Computed values

Cu2B2SeS3 [C2] by r²SCAN => unit cell volume (16 atoms) 235.4 Å³
Sr<sub>5</sub>Ti<sub>8</sub>Sn<sub>3</sub>O<sub>24</sub> [#25] by r²SCAN => unit cell volume 520.4 Å³, number of formula units Z 1, volume per atom 13.01 Å³
Sc<sub>2</sub>PdGe [#11] by r²SCAN => unit cell volume 153.1 Å³, number of atoms in the cell 8, volume per atom 19.14 Å³
HfMoN [P4/nmm] by r²SCAN => unit cell volume 78.84 Å³, number of formula units Z 2, volume per atom 13.14 Å³
HfNbTa<sub>2</sub>C<sub>4</sub> [#2] by r²SCAN => unit cell volume (8 atoms) 91.57 Å³
LiSbS<sub>2</sub> [#9] by r²SCAN => unit cell volume (16 atoms) 351.2 Å³, volume per atom 21.95 Å³
K<sub>3</sub>SmAc<sub>2</sub>Te<sub>6</sub> [#12] by r2SCAN+rVV10 => unit cell volume (Z = 2) 941.3 Å³, volume per atom 39.22 Å³
Mg4SSe3 [Pm-3m] by r²SCAN => unit cell volume 157.5 Å³, number of formula units Z 1
Nb<sub>8</sub>Rh [#69] by GGA-PBEsol => unit cell volume 611.5 Å³, number of atoms in the cell 36
Sc4Zn3CdSn4 [Imm2] by HSEsol => unit cell volume (24 atoms) 478.6 Å³
rhombohedral LaAlO<sub>3</sub> [#167] by vdW-DF3-opt2 => unit cell volume (hexagonal axes, Z = 6) 329.6 Å³
CsRb<sub>2</sub>KH<sub>4</sub> [#65] by r²SCAN => unit cell volume (16 atoms) 434.7 Å³
Ga2Al3N5 [C2/m] by GGA-PBEsol => unit cell volume 175.2 Å³, number of formula units Z 2, volume per atom 8.760 Å³
TiVN2 [Pmm2] by GGA-PBEsol => unit cell volume 35.97 Å³, number of formula units Z 1
SbAsSe<sub>4</sub> [#1] by r2SCAN+rVV10 => unit cell volume 164.5 Å³, number of formula units Z 1
Li3TiS3Br [Pmm2] by r2SCAN+rVV10 => unit cell volume 137.6 Å³, number of formula units Z 1
InGa2AlO6 [P-1] by r²SCAN => unit cell volume 220.0 Å³, number of formula units Z 2, volume per atom 11.00 Å³
Ni<sub>2</sub>CuPb [#139] by HSE06 => unit cell volume (Z = 2) 110.2 Å³
LaN<sub>2</sub> [#15] by GAM => unit cell volume (12 atoms) 186.6 Å³
ZnPtO<sub>3</sub> [#161] by B3PW91 => unit cell volume (hexagonal axes) 319.1 Å³, number of formula units Z 6
MgSb<sub>2</sub>O<sub>6</sub> [#162] by r2SCAN+D3(BJ)-ATM => unit cell volume 104.1 Å³, number of formula units Z 1
BaSr<sub>2</sub>Pd<sub>6</sub>Sn<sub>3</sub> [#12] by r²SCAN => unit cell volume 592.6 Å³, number of formula units Z 2
HoCuS2 [Pnma] by GGA-PBEsol (remark: not the ground state) => unit cell volume (Z = 4) 317.3 Å³
RbKSe<sub>6</sub>At<sub>2</sub> [#146] by PET-MAD-S 1.6 (machine-learned potential) => unit cell volume (hexagonal axes, 30 atoms) 1385 Å³, volume per atom 46.17 Å³
InBAl<sub>2</sub>N<sub>4</sub> [#111] by LDA => unit cell volume (Z = 1) 80.05 Å³, volume per atom 10.01 Å³
Hf<sub>3</sub>SiO<sub>8</sub> [#71] by SevenNet-l3i5 (machine-learned potential) => unit cell volume (Z = 2) 275.6 Å³
IrAl4 [R-3m] by PET-OMat-S (machine-learned potential) => unit cell volume (hexagonal axes, Z = 3) 234.7 Å³
Ag<sub>2</sub>ZnI<sub>4</sub> [#111] by GGA-PBEsol => unit cell volume (Z = 1) 240.8 Å³
AgB3P3 [Pm] by PET-OMAD-S (machine-learned potential) => unit cell volume 115.8 Å³, number of atoms in the cell 7
SiGe [#119] by Tersoff (force field) => unit cell volume 255.3 Å³, number of atoms in the cell 12, volume per atom 21.28 Å³
Ti<sub>3</sub>MoAlCo [#38] by GGA-PBEsol => unit cell volume (Z = 4) 349.9 Å³
La<sub>2</sub>ThO<sub>5</sub> [#166] by r²SCAN => unit cell volume (hexagonal axes, Z = 3) 378.2 Å³